Calculated properties

At the DFT (r2SCAN) level, NiZnAs [F-43m] shows a cell volume of 177.0 Å³, a number of formula units Z of 4 and a volume per atom of 14.75 Å³.
At the DFT (PBE) level, Sn3NiCu2Ca3 [Imm2, No. 44] shows a cell volume (36 atoms) of 797.8 Å³.
At the vdW-DF-cx level, ZrYP2 [P4/mmm, No. 123] shows a cell volume of 79.83 Å³ and a number of atoms in the cell of 4.
According to DFT (PBE), TaW2Nb [Pmmm] has a cell volume of 67.82 Å³ and a number of atoms in the cell of 4.
According to DFT (r2SCAN), TcTa2N2 [I4/mmm, No. 139] has a cell volume (10 atoms) of 114.1 Å³.
At the PET-OMAD-S (machine-learned potential) level, K2Se3 [Pnma, No. 62] shows a cell volume (Z = 4) of 579.5 Å³.
At the r²SCAN+rVV10 level, WTl2O4 [P212121, No. 19] shows a cell volume of 532.3 Å³, a number of atoms in the cell of 28 and a volume per atom of 19.01 Å³.
At the r²SCAN+rVV10 level, LuBi3O4Se2 [Cm] shows a cell volume (Z = 2) of 355.8 Å³.
According to PET-MAD-S 1.6 (machine-learned potential), KRbLi2I4 [Amm2] has a cell volume of 617.4 Å³ and a number of formula units Z of 2.
At the DFT (r2SCAN) level, TiSiC2 [P3m1, No. 156] shows a cell volume (Z = 1) of 46.67 Å³.
According to DFT (r2SCAN), Ta2Ca2O7 [C2/m, No. 12] has a cell volume (Z = 2) of 355.4 Å³.
According to DFT (r2SCAN), MnNa2GeO4 [Pc, No. 7] has a cell volume (16 atoms) of 220.8 Å³.
According to r²SCAN+rVV10, InSiS3 [R-3, No. 148] has a cell volume (hexagonal axes) of 651.9 Å³ and a number of formula units Z of 6.
At the PET-OMat-S (machine-learned potential) level, Pd2Ge3 [Pnma] shows a cell volume of 356.5 Å³ and a number of atoms in the cell of 20.
According to DFT (PBEsol), Zn2Cd2S3Se [Cm] has a cell volume of 362.4 Å³ and a number of atoms in the cell of 16.
At the DFT (r2SCAN) level, CaBaNH [P63mc, No. 186] shows a cell volume of 154.8 Å³, a number of atoms in the cell of 8 and a volume per atom of 19.34 Å³.
According to r²SCAN+D3(BJ)-ATM, NbCl5 [I4/m, No. 87] has a cell volume (Z = 2) of 317.8 Å³.
According to DFT (PBEsol), Cd5NiO6 [C2/m] has a cell volume (24 atoms) of 293.4 Å³.
At the DFT (r2SCAN) level, Ir2Au [P-3m1] shows a cell volume of 45.72 Å³, a number of atoms in the cell of 3 and a volume per atom of 15.24 Å³.
According to RPBE, Co [Fm-3m, No. 225] has a cell volume of 44.77 Å³ and a number of atoms in the cell of 4.
According to DFT (LDA), wurtzite AlP has a cell volume (4 atoms) of 80.34 Å³.
At the revPBE+D3 level, antifluorite Be2B shows a cell volume of 89.16 Å³ and a number of atoms in the cell of 12.
At the AM05 level, B1 RbBr shows a cell volume (Z = 4) of 339.4 Å³.
According to DFT (PBEsol), SiGe3O8 [P-4m2, No. 115] has a cell volume of 238.1 Å³, a number of formula units Z of 1 and a volume per atom of 19.84 Å³.
According to DFT (r2SCAN), WHfCSi [R3m, No. 160] has a cell volume (hexagonal axes, Z = 3) of 170.8 Å³ and a volume per atom of 14.23 Å³.
According to r²SCAN+rVV10, K2GeBr4 [Fdd2, No. 43] has a cell volume of 1880 Å³ and a number of formula units Z of 8.
At the r²SCAN+rVV10 level, Ag2GaBSe4 [P1] shows a cell volume of 171.6 Å³ and a number of formula units Z of 1.
According to MACE-MPA-0 (machine-learned potential), Bi3Ca8SbO2 [Amm2, No. 38] has a cell volume (28 atoms) of 759.9 Å³ and a volume per atom of 27.14 Å³.
At the DFT (LDA) level, CsCl-type CsI shows a cell volume of 86.74 Å³ and a number of formula units Z of 1.
At the DFT (r2SCAN) level, CaLa2Te4 [I-42d] shows a cell volume of 914.2 Å³ and a number of formula units Z of 4.
According to DFT (PBEsol), TaAu2 [P6/mmm] has a cell volume of 50.42 Å³ and a number of formula units Z of 1.
At the revPBE level, W2Nb [P-3m1, No. 164] shows a cell volume (3 atoms) of 50.33 Å³.